DFT results

r2SCAN with HSE06 band edges run on La2W2O9 (P-1), vanadium substituting for W, crystallographic site 2i, (x, y, z) = (0.34, 0.35, 0.8) finished: number of singly occupied orbitals in the +1 charge state = 0.00, number of singly occupied orbitals in the -1 charge state = 0.00, number of singly occupied orbitals in the -2 charge state = 1
r²SCAN run on SrPt2Sn2 (P21/m) finished: modulus of rigidity = 23.5 GPa, Young's modulus = 65.1 GPa, Poisson's ratio (μ) = 0.39, mass density = 10.2 g/cm³, K = 96.3 GPa, universal anisotropy factor A_U = 1.6
r2SCAN+rVV10 run on Ba3Pd2Bi4 (C2/m) finished: formation energy per atom = -0.9 eV per atom
r²SCAN run on Y2RhPt (P4/mmm) finished: orbital-resolved DOS at E_F for Y 4d (eV⁻¹ per Y atom) = 0.43, orbital-resolved DOS at E_F for Rh 4d (eV⁻¹ per Rh atom) = 0.52, orbital-resolved DOS at E_F for Pt 5d (eV⁻¹ per Pt atom) = 0.21
r2SCAN+rVV10 run on MgCdSeS (R3m), (11-20)-oriented surface, MgCdSeS-terminated, with MgCdSeS beneath finished: mean of the two principal surface stresses (tension positive) = 0.3 N/m
r2SCAN+rVV10 run on Sb2AsTe (R-3m) finished: orbital-resolved DOS at E_F for Sb 5s (eV⁻¹ per Sb atom) = 0.024, orbital-resolved DOS at E_F for Sb 5p (eV⁻¹ per Sb atom) = 0.88, orbital-resolved DOS at E_F for As 4s (eV⁻¹ per As atom) = 0.13, orbital-resolved DOS at E_F for As 4p (eV⁻¹ per As atom) = 0.19, orbital-resolved DOS at E_F for Te 5s (eV⁻¹ per Te atom) = 0.072, orbital-resolved DOS at E_F for Te 5p (eV⁻¹ per Te atom) = 0.22
r2SCAN+U and HSE06 run on PbCo3(P2O7)2 (P21/c) finished: high-frequency dielectric constant ε_∞ = 3.15, ε_ionic = 9.26, optical refractive index = 1.77, birefringence δ = 0.037, normal-incidence reflectance below the band gap = 0.078, α_e = 25.7 Å³ per formula unit
r²SCAN run on Sr2YOsO6 (P21/c), 189Os Mössbauer spectrum finished: Os Mössbauer isomer shift with respect to the ¹⁸⁹Ir source = -0.14 mm/s
r2SCAN+SOC run on VMnRu2 (Fm-3m) finished: local orbital moment on V for spin quantisation along the a axis = -0.007 μB, local orbital moment on Mn for spin quantisation along the a axis = 0.020 μB
r2SCAN+SOC run on NiPd4Zn (P4/mmm) finished: Ni orbital moment for magnetization along the c axis = 0.064 μB, local orbital moment on Ni for spin quantisation along the a axis = 0.070 μB
r²SCAN run on amorphous La2Hf2O7, C on O's site, mean over sites (remark: the same calculation in HSE06 failed its lab check; a learned potential made the glass) finished: (2+/+) defect level above the top of the valence band = 2.12 eV, (+/0) defect level above the top of the valence band = 2.60 eV, (0/-) defect level above the top of the valence band = 2.69 eV, (-/2-) defect level above the top of the valence band = 2.64 eV, (+/-) defect level above the top of the valence band = 2.64 eV, (0/2-) defect level above the top of the valence band = 2.66 eV
r2SCAN+rVV10 run on amorphous B59Li25Y16 oxide (remark: a learned potential made the glass) finished: ρ = 2.922 g/cm³, Young's modulus = 71.761 GPa, average coordination number of the cations = 4.053, average bond distance = 1.811 Å, energy of formation = -2.792 eV per atom
r²SCAN run on Ca2Ir (C2/m), 193Ir Mössbauer spectrum finished: isomeric shift of iridium referred to Ir metal = 1.89 mm/s
HSE06+SOC run on Zr2TeS3 (C2/m), holes finished: Seebeck coefficient S at T = 600 K and doping concentration 1e+18 cm⁻³ = 254 uV/K, Seebeck coefficient S at T = 600 K and doping concentration 1e+19 cm⁻³ = 310 uV/K, Seebeck coefficient S at T = 600 K and doping concentration 1e+20 cm⁻³ = 141 uV/K
HISS run on CoPtSi2 (Pmc21) finished: computed bandgap = 0.0 eV
PBEsol run on Ca3ScPt4 (P4/mmm) finished: formation energy per atom = -0.9 eV per atom